Calculations on C$_{2}$H$_{6}$N$_{8}$O$_{5}$ (P$\bar{1}$) with r2SCAN+rVV10 yield a conduction-band effective mass of 5.70 m_e.
With DFT (PBEsol), we obtain for KZnHgGaSe$_{4}$ (I$\bar{4}$) a conduction-band effective mass of 0.09 m_e.
With r2SCAN meta-GGA, we obtain for NaGa$_{3}$O$_{2}$F$_{6}$ (P$\bar{3}$m1) a conduction-band effective mass of 0.51 m_e.
Calculations on Ca2CrNbO6 (Fm-3m) with r2SCAN+U yield a conduction-band effective mass of 0.68 m_e.
Calculations on Cs$_{2}$K$_{2}$HgBi$_{2}$ intermetallic (R$\bar{3}$m) with r2SCAN+rVV10 yield a conduction-band effective mass of 0.27 m_e.
Calculations on SrAl$_{2}$ZrO$_{6}$ (strontium aluminum zirconium oxide) (R32) with DFT (PBEsol) yield a conduction-band effective mass of 1.79 m_e.
With r2SCAN meta-GGA, we obtain for CsFeHfS3 (P-1) a conduction-band effective mass of 1.60 m_e.
With r2SCAN+U+rVV10, we obtain for CsNaMnBr$_{4}$ (cesium sodium manganese bromide) (P2$_{1}$/m) a conduction-band effective mass of 0.44 m_e.